{"formula": "orthorhombic MgEuLiF5", "sg": "Amm2", "xc": "r2SCAN", "theoretical density [g/cm³]": 5.06, "E_compound − E_competing phases [meV per atom]": 46, "crystal binding energy relative to isolated atoms [eV per atom]": 4.95}
{"formula": "tetragonal Zn2HgSe2Br2", "sg": "P-4m2", "xc": "r²SCAN+rVV10", "theoretical density [g/cm³]": 5.74, "E_compound − E_competing phases [meV per atom]": 39, "crystal binding energy relative to isolated atoms [eV per atom]": 2.49}
{"formula": "ScCuSi", "sg": "P63/mmc", "measured": "ScCuSi (TiNiSi type, Pnma): density 4.81 g/cm³ (X-ray density, X-ray diffraction)", "xc": "r2SCAN", "theoretical density [g/cm³]": 4.77, "E_compound − E_competing phases [meV per atom]": 40, "crystal binding energy relative to isolated atoms [eV per atom]": 4.85, "DOS(EF) [per eV per atom]": 0.39}
{"formula": "NiCuAl2Si2", "sg": "R-3m", "xc": "r2SCAN", "theoretical density [g/cm³]": 4.56, "E_compound − E_competing phases [meV per atom]": 62, "crystal binding energy relative to isolated atoms [eV per atom]": 4.46, "DOS(EF) [per eV per atom]": 0.18}
{"formula": "hexagonal HoCaNaH6", "sg": "P-6", "xc": "r2SCAN", "theoretical density [g/cm³]": 3.88, "E_compound − E_competing phases [meV per atom]": -17}
{"formula": "tetragonal EuBrF", "sg": "P4/nmm", "xc": "BEEF-vdW", "theoretical density [g/cm³]": 5.97}
{"formula": "hexagonal AuNaTe", "sg": "P63/mmc", "xc": "r2SCAN", "theoretical density [g/cm³]": 7.22, "E_compound − E_competing phases [meV per atom]": 17, "crystal binding energy relative to isolated atoms [eV per atom]": 2.87, "DOS(EF) [per eV per atom]": 0.03}
{"formula": "tetragonal HgSc2H2", "sg": "I4/mmm", "xc": "PBEsol", "theoretical density [g/cm³]": 7.26, "DOS(EF) [per eV per atom]": 0.30}
{"formula": "hexagonal BiBaLi", "sg": "P-62m", "xc": "r2SCAN", "theoretical density [g/cm³]": 5.74, "E_compound − E_competing phases [meV per atom]": 54, "crystal binding energy relative to isolated atoms [eV per atom]": 2.95}
{"formula": "Rb2InBr5", "sg": "Cmcm", "xc": "r²SCAN+rVV10", "theoretical density [g/cm³]": 3.85, "E_compound − E_competing phases [meV per atom]": 30, "crystal binding energy relative to isolated atoms [eV per atom]": 2.98}
{"formula": "filled skutterudite Pt4LaGe12", "xc": "r2SCAN", "theoretical density [g/cm³]": 9.16, "E_compound − E_competing phases [meV per atom]": 10, "crystal binding energy relative to isolated atoms [eV per atom]": 4.72, "DOS(EF) [per eV per atom]": 0.59}
{"formula": "CeTa4B4", "sg": "Immm", "xc": "PBE", "theoretical density [g/cm³]": 12.47, "E_compound − E_competing phases [meV per atom]": 165, "crystal binding energy relative to isolated atoms [eV per atom]": 7.44, "DOS(EF) [per eV per atom]": 0.78}